{"compound": "Y5IrZn4", "space_group": "P4/mmm", "method": "r²SCAN", "450 nm reflectance [%]": 46, "550 nm reflectance [%]": 46, "633 nm reflectance [%]": 50, "650 nm reflectance [%]": 52}
{"compound": "PrFe2Si2", "space_group": "I4/mmm", "method": "r²SCAN", "450 nm reflectance [%]": 41, "550 nm reflectance [%]": 42, "633 nm reflectance [%]": 45, "650 nm reflectance [%]": 45}
{"compound": "Sc2CrRu3", "space_group": "P63/mmc", "method": "r²SCAN", "450 nm reflectance [%]": 60, "550 nm reflectance [%]": 62, "633 nm reflectance [%]": 65, "650 nm reflectance [%]": 65}
{"compound": "Zr3RuB7", "space_group": "Cmcm", "method": "r²SCAN", "450 nm reflectance [%]": 46, "550 nm reflectance [%]": 48, "633 nm reflectance [%]": 50, "650 nm reflectance [%]": 50}